DFT results

Within r²SCAN+rVV10, orthorhombic CaTi2O4(001) deposited on orthorhombic Nb2C(100) is found to have a work of separation W_sep of 3.53 J m-2, a shortest nearest-neighbour distance across the interface of 2.13 Å and a contact potential difference of -0.61 eV.